Simulation summary

NiRuRh6 [P4/mmm] / r2SCAN+SOC / orbital magnetic moment of nickel with spins along the a axis: 0.061 Bohr magnetons
RbKNaRhH6 [P3m1] / GGA-PBEsol / volume per atom: 17.0 Å³ per atom
YB4 [P4/mbm] / HSE06+SOC / intrinsic electrical conductivity divided by the relaxation time at 300 K: 240 ×10¹⁸ per Ω m s / intrinsic electrical conductivity divided by the relaxation time at 600 K: 240 ×10¹⁸ per Ω m s / intrinsic electrical conductivity divided by the relaxation time at 900 K: 240 ×10¹⁸ per Ω m s
Cs2U3OsO12 [R-3m], Os-189 Moessbauer spectrometry / r²SCAN / δ(Os) relative to the ¹⁸⁹Ir source: -0.28 mm/s
Fm-3m Cu(111) on Fm-3m Pt(111), fit 3 / r2SCAN+rVV10 / work of interfacial separation: 4.02 J m-2 / minimum distance across the interface d_min: 2.45 Å / Φ(Cu) − Φ(Pt): -0.702 eV
La3Ti3O8Se2 [P21/m] / r2SCAN+U / C11: 155 GPa / C12: 74.4 GPa / C13: 83.1 GPa / C22: 198 GPa / C23: 86.5 GPa / C33: 160 GPa
delafossite LaCuO2 [R-3m] / DD-r2SCANH / calculated minimum vertical band gap: 4.834 eV
ordered Mg0.5Zn0.5Se [R3m], +2.4% equibiaxial strain in (10-10) / r²SCAN / mh* (harmonic average over directions): 0.409 m₀ / elastic strain energy: 8.189 meV/atom / average in-plane normal stress (+ tensile, − compressive): 2.201 GPa